formula; space group; case; experiment; functional; remark; static εr
BiO2; Pmc21; -; -; r2SCAN meta-GGA; -; 16
IrAlLi₂O₄; P2/m; -1% equibiaxial strain in (100); -; r2SCAN meta-GGA; -; 16
HgNa₂Te₂; I4/mmm; -; -; r²SCAN+D3(BJ); -; 8
CoSb₂O₆ (cobalt antimonate); P3̄1m; -; -; r²SCAN+U and HSE06; -; 10
monoclinic wolframite-type CuWO4; P2/c; -; -; PBEsol+U; -; 17
Bi₄Ir₄Se₃S; R3; -; -; GGA-PBEsol; doubtful; 33
Se₃S₂; Cc; -; -; r²SCAN and r²SCAN+rVV10; -; 6
Mn4Ta2O9; P-3c1; -; -; r²SCAN+U, with HSE06's ε∞; -; 16
Y₂NCl₃; Pbcn; -; -; r2SCAN meta-GGA; -; 11
olivine-type Mg₂SiSe₄; -; -; -; r2SCAN meta-GGA; -; 10
CaCd2P2; P-3m1; -; -; r2SCAN meta-GGA; -; 20
AlGa₅N₆; Cmmm; -; -; r2SCAN meta-GGA; -; 42
Ba₂MnB₂O₆; C2/m; -; -; r²SCAN+U and HSE06; -; 12
Na3Co2SbO6; C2/m; -; -; r²SCAN+U and HSE06; -; 9
WInN₃; P2₁/m; -; -; GGA-PBEsol; -; 25
VAg₃Te₄; P4̄3m; -; -; r²SCAN and r²SCAN+rVV10; -; 9
IrCsSe₂; P6₃/mmc; lattice parameters set to CsIrS₂ values; -; GGA-PBEsol; -; 13
HfVO4; P2/c; -; -; r²SCAN+U and HSE06; -; 23
MoCa₃O₆; P2₁/c; -; -; r2SCAN meta-GGA; -; 29
MnTiS₃O₁₂; R3c; -; -; r²SCAN+U and HSE06; -; 12
Ba3GeS4O; R3m; -; -; r2SCAN meta-GGA; -; 12
NaH (sodium hydride); P6₃/mmc; -; -; GGA-PBEsol; -; 10
GaAsO₄ (gallium arsenate); C222₁; -; -; r2SCAN meta-GGA; -; 5
zinc-blende cadmium telluride; -; +1.5% uniaxial strain parallel to [110]; unstrained CdTe (zincblende, F-43m): static permittivity 10.2 (300 K); GGA-PBEsol; doubtful; 12